Crystal & Symmetry & Case & Theory & Remark & Result \\
\hline
HfAl2F8 & C2/m, No. 12 & (010) plane strained biaxially by +2%, remaining dimensions unchanged & GLLB-SC & doubtful & harmonic mean of the directional hole effective masses 2.649 m_0 \\
Tl3CdNi2F9 & P-3m1, No. 164 & - & r2SCAN+U shifted to the HSE06 gap & - & long-wavelength refractive index 1.82; optical dielectric constant 3.30; real part of the complex refractive index at 589 nm 1.85; long-wavelength birefringence 0.001; 589 nm birefringence 0.001; Abbe number 33 \\